{"compound": "HfV2IrO8", "space_group": "C2/m", "method": "GGA-PBE", "volume of the conventional unit cell [Å³]": 260.9, "number of atoms in the cell": 24}
{"compound": "IrPdMg2", "space_group": "Fm-3m", "method": "vdW-DF2", "volume of the conventional unit cell (16 atoms) [Å³]": 263.2}
{"compound": "K4Cr5Se7S3", "space_group": "Cm", "method": "r2SCAN meta-GGA", "conventional cell volume (38 atoms) [Å³]": 886.2, "volume per atom [Å³]": 23.32}
{"compound": "CaAl2PtPb", "space_group": "Fmm2", "method": "N12", "volume of the unit cell [Å³]": 427.1, "number of atoms in the cell": 20, "volume per atom [Å³]": 21.35}
{"compound": "intermetallic Mg2In", "space_group": "P-62m", "method": "r2SCAN meta-GGA", "unit cell volume (9 atoms) [Å³]": 202.8}
{"compound": "aluminum phosphide (AlP)", "space_group": "P4_2/mnm", "method": "DFT-LDA", "unit cell volume [Å³]": 168.8, "number of formula units Z": 4, "volume per atom [Å³]": 21.10}
{"compound": "C16H22O8", "space_group": "P-1", "method": "r2SCAN+D3(BJ)", "unit cell volume [Å³]": 415.8, "number of formula units Z": 1}
{"compound": "Ga6AlBP4Sb4", "space_group": "Cm", "method": "r2SCAN meta-GGA", "unit cell volume (32 atoms) [Å³]": 739.8}
{"compound": "HgZn3S4", "space_group": "P3m1", "method": "GGA-PBE", "conventional cell volume [Å³]": 174.0, "number of formula units Z": 1}
{"compound": "Chevrel-phase DyMo6Se8", "method": "r2SCAN meta-GGA", "unit cell volume (hexagonal axes, 45 atoms) [Å³]": 924.3}
{"compound": "yttrium aluminum silicide (Y2AlSi3)", "space_group": "P6/mmm", "method": "GGA-PBEsol", "volume of the unit cell (Z = 2) [Å³]": 228.4, "volume per atom [Å³]": 19.03}
{"compound": "intermetallic AuSnBi", "space_group": "R-3m", "method": "rVV10", "volume of the unit cell (hexagonal axes, Z = 6) [Å³]": 517.7}